HSE03 run on VAu4 (space group I4/mmm), +3% biaxial (001) strain at constant perpendicular cell length finished: density of states within about 0.2 eV of the Fermi energy = 0.505 states/eV per atom, E(ε) − E(0) = 28.71 meV per atom, average of the two in-plane principal stresses (tension taken as positive) = 8.321 GPa
r²SCAN+U run on AcCoTcO6 (space group P312) finished: n-type DOS effective mass = 14 m_e, electron effective density of states (Nc) at 300 K = 1.3e+21 per cm³, E(next same-spin CB) − E(lowest CB) = 0.00 eV, hole effective mass = 10 m_e, density of states effective mass of holes = 10 m_e, Nv at 300 K = 8.4e+20 per cm³
r²SCAN+rVV10 run on BSeF (space group P21/m) finished: electron effective mass along b = 0.16 m_e, electron mass 3° off the a-axis = 3.6 m_e, effective mass of electrons at an angle of 3° to the normal of the ab plane = 16 m_e
r²SCAN+rVV10 run on KI4 (space group P1) finished: interband imaginary permittivity ε″ at 3 eV = 1.2, interband imaginary permittivity ε″ at 5 eV = 0.05
r²SCAN+U run on Zn2CoPoO6 (space group C2/c) finished: Curie–Weiss θ = 2.6 K
r²SCAN run on ZnGa3Al (space group P-1) finished: product of resistivity and electron mean free path along the least favourable axis = 10.9 ×10⁻¹⁶ Ω m²
GGA-PBEsol run on ZrIrSb (space group F-43m) finished: electron effective mass = 0.40 m_e
r²SCAN run on Mg3Rh2Cu (space group Cmmm) finished: net magnetic moment μ = 0.00 μ_B/atom
HSE06+SOC run on BiIn2Te4 (space group P4/nnc) finished: Seebeck coefficient at zero doping and T = 600 K = 760 μV K⁻¹, Seebeck coefficient at zero doping and T = 900 K = 525 μV K⁻¹
HSE run on Mn(SO4)2 (space group R3) finished: calculated band gap = 1.97 eV
r²SCAN run on NiCr2Se4(40-1) slab (space group C2/m), Se termination above Cr, Se and Ni finished: scalar surface stress ½ Tr f (positive if tensile) = 1.3 N/m
HSE run on pyrochlore Sc2Si2O7 (space group Fd-3m), vacant oxygen site, Wyck. 48f, x/a = 0.43, y/b = 0.12, z/c = 0.12 (remark: further charges may be stable) finished: ε(+2/0) − Ev = 4.13 eV, Ec − ε(+2/0) = 1.54 eV
r²SCAN+D4 run on Sr4SbTe2Cl (space group I4/mmm) finished: E_f = -1.94 eV per atom
r²SCAN+rVV10 run on GeTa2Te4 (space group P21/c) finished: average Bader volume of Ge = 17.7 Å3, average Bader volume of Ta = 15.0 Å3, average Bader volume of Te = 34.2 Å3
r²SCAN run on Na2Al2O(BO3)2 (space group Cc) finished: n-type DOS effective mass = 0.52 m_e, electron effective density of states (Nc) at 300 K = 9.5e+18 per cm³, energy difference between the first and second conduction bands = 0.59 eV, hole effective mass = 11 m_e, density of states effective mass of holes = 13 m_e, Nv at 300 K = 1.1e+21 per cm³
r²SCAN+rVV10 with HSE06 band edges run on beta-HgS, antisite sulfur on the mercury sublattice (remark: further charges may be stable) finished: unpaired-spin count for q = +2 = 0.00, unpaired-spin count for q = +1 = 1, unpaired-spin count for q = 0 = 0.00
r²SCAN+U+rVV10 run on AgFeO(SeO3) (space group P-1) finished: volume = 14.0 A^3/atom
PBEsol with the coupling to phonons run on InTi3N2 (space group P63/mmc) finished: Sommerfeld coefficient = 12.03 mJ/(mol K²)
r²SCAN run on Na2YbGeO4 (space group I-42m), evaluated at temperature T = 600 K finished: κph = 2.9 W m⁻¹ K⁻¹, lattice thermal conductivity κl in the absence of isotopic disorder = 2.9 W m⁻¹ K⁻¹, lattice thermal conductivity κL for 100 nm grains = 2.3 W m⁻¹ K⁻¹, thermal diffusivity α (lattice only) = 1.1 mm²/s, volumetric heat capacity at constant volume = 2.61 MJ/(m³ K), heat-capacity-weighted anharmonic linewidth (% of frequency) = 5.0
r²SCAN+U+rVV10 run on HfVBr6 (space group P-31m) finished: F_vib(50 K) = 22 meV per atom, F_vib(100 K) = 15 meV per atom, F_vib(200 K) = -12 meV per atom, F_vib(298 K) = -50 meV per atom, F_vib(600 K) = -212 meV per atom, F_vib(1000 K) = -486 meV per atom
r²SCAN+U run on Ni2ScTaO6 (space group R3), evaluated at temperature T = 600 K finished: lattice contribution to the thermal conductivity parallel to a = 4.5 W m⁻¹ K⁻¹, phonon thermal conductivity along b = 4.5 W m⁻¹ K⁻¹, c-axis lattice thermal conductivity = 4.4 W m⁻¹ K⁻¹
r²SCAN+rVV10 run on Sc4As2O(112) slab (space group I4/mmm) finished: surface energy = 1.11 J/m^2
r²SCAN run on Sr3Rh2Sn7 (space group Cmmm) finished: E_f = -0.59 eV per atom
r²SCAN run on Ba3Zn4Ga4 (space group Immm) finished: reflectance at 450 nm = 46 %, reflectance at 550 nm = 47 %, reflectance at 633 nm = 51 %, reflectance at 650 nm = 52 %